Computed values

According to SevenNet-0 (machine-learned potential), BaSrZnWO₆ [F-43m] has a lowest optical phonon at the zone centre (negative if imaginary) of -91.62 cm⁻¹.
At the DFT-r2SCAN level, La4NiPt3Si4 [C2] (at 0.5 GPa) shows a lowest optical phonon at the zone centre (negative if imaginary) of 65.66 cm⁻¹.
At the DFT-PBEsol level, Ag₃AsS₄ [I-42m] shows a lowest optical phonon at the zone centre (negative if imaginary) of 12.86 cm⁻¹.
According to DFT-r2SCAN, CsBrF₂ [R-3m] (+1.5% biaxial (0001) strain at constant perpendicular cell length) has a lowest optical phonon at the zone centre (negative if imaginary) of 64.94 cm⁻¹, a mean electronic relative permittivity of 2.541, a long-wavelength refractive index (mean over directions) of 1.594 and a birefringence (extraordinary less ordinary index) of 0.223.
At the rVV10 level, C2BiO3 [C2/m] (-2.4% biaxial strain in the (100) plane) shows a lowest optical phonon at the zone centre (negative if imaginary) of 22.47 cm⁻¹.
At the DFT-r2SCAN level, ScInAl2N4 [P-4m2] shows a lowest optical phonon at the zone centre (negative if imaginary) of 120.4 cm⁻¹.
At the optB88-vdW level, PtSeTe [P-3m1] (-2.25% uniaxial strain parallel to [1-100]) shows a lowest optical phonon at the zone centre (negative if imaginary) of 33.81 cm⁻¹.
According to PET-MAD-S 1.6 (machine-learned potential), Cs₂AgCl [Cmcm] has a lowest optical phonon at the zone centre (negative if imaginary) of 26.86 cm⁻¹.
According to DFT-PBEsol, Cu₂GeS₂Te [Imm2] (-1% uniaxial strain parallel to [010]) has a lowest optical phonon at the zone centre (negative if imaginary) of 66.77 cm⁻¹.
According to DFT-r2SCAN, RbICl [P1] (using the KICl cell parameters) has a lowest optical phonon at the zone centre (negative if imaginary) of 11.82 cm⁻¹, a mean electronic relative permittivity of 3.394 and a long-wavelength refractive index (mean over directions) of 1.842.
According to DFT-PBEsol, Ta₆AgAu₃ [Amm2] has a lowest optical phonon at the zone centre (negative if imaginary) of 52.96 cm⁻¹.
At the CHGNet 0.3.0 (machine-learned potential) level, YPd2Al [P63/mmc] (at 9 GPa) shows a lowest optical phonon at the zone centre (negative if imaginary) of 62.81 cm⁻¹.
At the DFT-PBEsol level, NbPtCu₄ [F-43m] ((110) plane strained biaxially by -1.6%) shows a lowest optical phonon at the zone centre (negative if imaginary) of 98.77 cm⁻¹.
At the DFT-HSE06 level, Sc₃Zn₂Ga [P-3m1] ((0001) plane strained biaxially by +1.6%) shows a lowest optical phonon at the zone centre (negative if imaginary) of 105.3 cm⁻¹.
According to DFT-PBEsol, CsBeAs [P6₃/mmc] has a lowest optical phonon at the zone centre (negative if imaginary) of 41.38 cm⁻¹.
According to DFT-PBEsol, Cs₄TlCl₅ [I4] has a lowest optical phonon at the zone centre (negative if imaginary) of 34.08 cm⁻¹, a mean electronic relative permittivity of 2.780, a long-wavelength refractive index (mean over directions) of 1.667 and a birefringence (extraordinary less ordinary index) of -0.003.
At the PET-OMat-S (machine-learned potential) level, Nb₃AsP₂ [P-6m2] shows a lowest optical phonon at the zone centre (negative if imaginary) of 146.8 cm⁻¹.
According to DFT-PBEsol, ordered Mg₀.₅Hg₀.₅Se₀.₇₅Te₀.₂₅ [P3m1] (+2% biaxial (0001) strain at constant perpendicular cell length) has a lowest optical phonon at the zone centre (negative if imaginary) of 21.61 cm⁻¹.
According to DFT-PBEsol, Zr₂As [I4/mmm] (+2% uniaxial strain parallel to [001]) has a lowest optical phonon at the zone centre (negative if imaginary) of 96.66 cm⁻¹.
At the DFT-PBEsol level, BaCdF₄ [Cmcm] shows a lowest optical phonon at the zone centre (negative if imaginary) of -101.3 cm⁻¹, a mean electronic relative permittivity of 2.464 and a long-wavelength refractive index (mean over directions) of 1.570.
At the DFT-PBEsol level, Zn₂Cd₄SeTe₅ [P3m1] ((0001) plane strained biaxially by -1.5%) shows a lowest optical phonon at the zone centre (negative if imaginary) of 19.66 cm⁻¹.
At the DFT-PBEsol level, HfZr₂Rh [P4/mmm] shows a lowest optical phonon at the zone centre (negative if imaginary) of 106.0 cm⁻¹.
At the DFT-PBEsol level, SrBi₂ZrO₆ [R3] (at 8 gigapascals) shows a lowest optical phonon at the zone centre (negative if imaginary) of 102.5 cm⁻¹, a mean electronic relative permittivity of 5.975, a long-wavelength refractive index (mean over directions) of 2.444 and a birefringence (extraordinary less ordinary index) of -0.111.
At the PET-OMat-S (machine-learned potential) level, In₄N₃As [P3m1] (-2.4% uniaxial strain parallel to [0001]) shows a lowest optical phonon at the zone centre (negative if imaginary) of 37.05 cm⁻¹.
According to PBE0, LiSb₃O₄Cl₂ [Amm2] ((100) plane strained biaxially by +3%) has a lowest optical phonon at the zone centre (negative if imaginary) of 45.55 cm⁻¹.
According to r²SCAN+D3(BJ), BaVBiO6 [P312] has a lowest optical phonon at the zone centre (negative if imaginary) of -69.25 cm⁻¹, a mean electronic relative permittivity of 5.240 and a long-wavelength refractive index (mean over directions) of 2.289.
According to DFT-r2SCAN, BaBiSbO₆ [P312] (using the BaBiAsO₆ cell parameters) has a lowest optical phonon at the zone centre (negative if imaginary) of 102.7 cm⁻¹, a mean electronic relative permittivity of 3.548, a long-wavelength refractive index (mean over directions) of 1.884 and a birefringence (extraordinary less ordinary index) of -0.165.
At the HSE06+D3(BJ) level, SOCl₂ [P2₁/m] shows a lowest optical phonon at the zone centre (negative if imaginary) of 35.58 cm⁻¹.
According to PET-OMat-S (machine-learned potential), MgTi₂Mo [P4/mmm] has a lowest optical phonon at the zone centre (negative if imaginary) of 126.7 cm⁻¹.
According to DFT-r2SCAN, Sr₃Sc₄O₉ [R3] has a lowest optical phonon at the zone centre (negative if imaginary) of 43.47 cm⁻¹, a mean electronic relative permittivity of 4.009, a long-wavelength refractive index (mean over directions) of 2.002 and a birefringence (extraordinary less ordinary index) of 0.045.
At the PET-MAD-S 1.6 (machine-learned potential) level, Sr₆Pt₂Au [P-31m] shows a lowest optical phonon at the zone centre (negative if imaginary) of 46.77 cm⁻¹.
According to DFT-PBEsol, Mg4AuCu [I422] has a lowest optical phonon at the zone centre (negative if imaginary) of 107.9 cm⁻¹.